{"formula": "Ti₃AlC₄", "sg": "Pm3̄m", "case": "(210)-oriented surface, top layer TiAlC₂, then Ti₂C₂", "xc": "r2SCAN", "vacuum work function [eV]": 4.8}
{"formula": "PbSe₃", "sg": "P2₁/m", "case": "(100)-oriented surface, top layer Se, then Se and Pb, from the bulk band edges", "xc": "r²SCAN+rVV10", "surface ionization potential [eV]": 5.0}
{"formula": "CaLa5Ga3", "sg": "P63/mcm", "xc": "r2SCAN", "450 nm reflectance [%]": 61, "550 nm reflectance [%]": 60, "633 nm reflectance [%]": 61, "650 nm reflectance [%]": 61}
{"formula": "Sr₃Pd₃Zn", "sg": "Cmcm", "xc": "r2SCAN", "color coordinate L*": 75, "a* value": 0.00, "colour coordinate b*": 7, "C*_ab": 7}
{"formula": "Co₂V₂O₇", "sg": "C2/m", "xc": "r²SCAN+U shifted to the HSE06 gap", "RI (long-wavelength limit)": 2.30, "ε_∞": 5.31, "refractive index at a wavelength of 589 nm": 2.48, "static electronic birefringence": 0.101, "birefringence at 589 nm": 0.112, "optical absorption edge at 1 μm⁻¹ (direct transitions only) [eV]": 2.83}
{"formula": "GaAl2", "sg": "Fddd", "xc": "r2SCAN", "interband ε_2 at 3 eV": 5.9, "interband ε_2 at 5 eV": 1.1}
{"formula": "alpha-GeSe", "sg": "Pnma", "case": "under uniaxial strain of -0.5% in the [010] direction", "xc": "LDA", "lowest zone-center optical phonon frequency (negative if imaginary) [cm^-1]": 32.77}
{"formula": "SmNi₄Si", "sg": "Cmmm", "xc": "r2SCAN", "average QTAIM atomic volume of Sm [Å3]": 16.5, "average QTAIM atomic volume of Ni [Å3]": 12.9, "average QTAIM atomic volume of Si [Å3]": 13.4}
{"formula": "AcZnPO", "sg": "P4/nmm", "xc": "SevenNet-l3i5 (machine-learned potential)", "remark": "without LO-TO splitting", "highest phonon wavenumber at q = 0 (without LO–TO splitting) [cm^-1]": 424}
{"formula": "cubic CdS(111)A on a Sb₂Te₂Se(0001) substrate", "xc": "r²SCAN+rVV10", "ideal work of separation [J/m²]": 0.37, "closest atomic contact across the interface [Å]": 3.17, "interface dipole Δ [eV]": 0.47}
{"formula": "Na₃MnTi₂Se₆", "sg": "P1̄", "xc": "r2SCAN", "Ti quadrupolar coupling constant C_Q (absolute value) [MHz]": 14.5, "highest Ti NQR frequency [MHz]": 2.87}
{"formula": "Be₇C₂N₂", "sg": "P4̄m2", "xc": "HSE06", "calculated direct band gap [eV]": 2.78, "crystallographic density D_x [g cm⁻³]": 2.58, "formation energy with respect to competing phases [meV atom⁻¹]": 90}